1. AlTaTi2 (#123): r2SCAN meta-GGA total magnetic moment per atom 0.00 μ_B/atom
2. HfVSi2O7 (C2), at 4.5 GPa: r2SCAN meta-GGA total magnetic moment per atom 0.27 μ_B/atom